Within rev-vdW-DF2, HfTiS6 (hafnium titanium sulfide) [P-1] is found to have a unit cell volume of 310.7 Å³, a number of atoms in the cell of 16 and a volume per atom of 19.42 Å³.